First-principles data

Crystal	Symmetry	Functional	Result
Y-Hf-Fe compound YHfFe4	#216	r2SCAN	C11 205 GPa; C12 83.7 GPa; C44 80.4 GPa
Cu-Ag-Au compound Cu3Ag2Au3	#71	r2SCAN	C44 33.0 GPa; C55 61.0 GPa; C66 66.2 GPa
WTe2 (tungsten(IV) telluride)	#31	r²SCAN+rVV10	C44 0.2 GPa; C55 19.0 GPa; C66 54.0 GPa
CrV3S6 (chromium vanadium sulfide)	#2	r2SCAN	C24 -3.4 GPa; C25 -6.7 GPa; C26 -0.7 GPa; C34 -2.1 GPa; C35 -3.6 GPa; C36 -2.5 GPa
AgPO3 (silver(I) metaphosphate)	#14	r2SCAN	C11 77.9 GPa; C12 51.3 GPa; C13 40.9 GPa; C22 73.4 GPa; C23 37.2 GPa; C33 54.3 GPa
Sc-Ir-Ga compound Sc6Ir7Ga16	#225	r2SCAN	C11 177 GPa; C12 129 GPa; C44 73.9 GPa
Ag3(PF6)Br2	#12	r2SCAN	C44 10.6 GPa; C55 4.9 GPa; C66 8.0 GPa; C15 3.2 GPa; C25 3.2 GPa; C35 4.5 GPa
Pt-Ti-Al compound Pt2TiAl	#59	r2SCAN	C44 5.0 GPa; C55 37.2 GPa; C66 56.5 GPa
Tb2Cu(SO4)2(TeO3)2	#2	r2SCAN	C24 -1.0 GPa; C25 -6.0 GPa; C26 -1.5 GPa; C34 -0.1 GPa; C35 -3.9 GPa; C36 12.8 GPa
Sr5Pd2Bi5	C2/m	r²SCAN+rVV10	C46 -1.1 GPa
La3Rh4P4 (lanthanum rhodium phosphide)	#71	r2SCAN	C11 203 GPa; C12 91.9 GPa; C13 93.6 GPa; C22 222 GPa; C23 107 GPa; C33 226 GPa
Ca-Ni-Zn compound Ca8NiZn2	#12	r2SCAN	C44 13.7 GPa; C55 10.1 GPa; C66 20.1 GPa; C15 3.8 GPa; C25 -2.6 GPa; C35 2.0 GPa
Y-Mn-Al compound YMnAl4	#51	r2SCAN	C11 154 GPa; C12 65.1 GPa; C13 44.8 GPa; C22 163 GPa; C23 47.4 GPa; C33 172 GPa
C10H8BrNO2	#2	r²SCAN+rVV10	C24 2.7 GPa; C25 3.4 GPa; C26 -0.2 GPa; C34 -0.4 GPa; C35 -0.8 GPa; C36 1.0 GPa
C26H32F2S2	#2	r²SCAN+rVV10	C11 15.3 GPa; C12 5.1 GPa; C13 12.9 GPa; C22 19.8 GPa; C23 10.1 GPa; C33 20.9 GPa
AgIrS2	P21/m	r2SCAN	C46 -1.3 GPa
SrPtZn	Pnma	r2SCAN	C11 103 GPa; C12 49.5 GPa; C13 52.3 GPa; C22 118 GPa; C23 68.9 GPa; C33 99.0 GPa
DyAsS	#62	r2SCAN	C11 176 GPa; C12 39.4 GPa; C13 41.3 GPa; C22 188 GPa; C23 60.8 GPa; C33 171 GPa
AgZnAsS3	#9	r2SCAN	C11 95.3 GPa; C12 36.3 GPa; C13 26.6 GPa; C22 92.8 GPa; C23 28.7 GPa; C33 67.5 GPa
Zr-Zn-Al compound ZrZnAl	#74	r2SCAN	C44 80.0 GPa; C55 79.9 GPa; C66 92.5 GPa
Ba4MnGa2S6F4	#64	r2SCAN	C11 84.6 GPa; C12 37.6 GPa; C13 39.5 GPa; C22 100 GPa; C23 34.8 GPa; C33 72.5 GPa
C8H6N6NiZn	C2/c	r²SCAN+rVV10	C44 3.2 GPa; C55 19.9 GPa; C66 7.3 GPa; C15 -21.9 GPa; C25 -1.9 GPa; C35 -16.9 GPa
Cr-Pd-Pt compound CrPd6Pt2	#2	r2SCAN	C11 294 GPa; C12 158 GPa; C13 140 GPa; C22 273 GPa; C23 159 GPa; C33 278 GPa
Ag5F8 (silver fluoride)	#12	r2SCAN	C11 32.5 GPa; C12 21.7 GPa; C13 19.8 GPa; C22 144 GPa; C23 27.9 GPa; C33 37.5 GPa
La6Bi2TeSe3	C2/m	r²SCAN+rVV10	C44 69.5 GPa; C55 27.8 GPa; C66 23.1 GPa; C15 21.1 GPa; C25 -12.1 GPa; C35 -9.8 GPa
SrRh2SiP	#107	r2SCAN	C11 212 GPa; C12 74.2 GPa; C13 55.2 GPa; C33 56.4 GPa; C44 79.5 GPa; C66 98.5 GPa
V-Ni-Rh compound V4NiRh4	#139	r2SCAN	C11 303 GPa; C12 200 GPa; C13 183 GPa; C33 245 GPa; C44 120 GPa; C66 73.5 GPa
MgPd5Te (magnesium palladium telluride)	#123	r2SCAN	C11 182 GPa; C12 99.5 GPa; C13 119 GPa; C33 176 GPa; C44 71.1 GPa; C66 56.6 GPa
Ba4Fe3Se10 (barium iron selenide)	#14	r²SCAN+rVV10	C46 0.0 GPa
C22H10Br2F4	P-1	r²SCAN+rVV10	C24 0.0 GPa; C25 -0.1 GPa; C26 0.6 GPa; C34 5.6 GPa; C35 7.0 GPa; C36 1.0 GPa
La2Au4InAl3	P-4m2	r2SCAN	C11 151 GPa; C12 55.9 GPa; C13 85.6 GPa; C33 136 GPa; C44 42.0 GPa; C66 29.8 GPa
Ag5AsS5	#12	r2SCAN	C46 2.8 GPa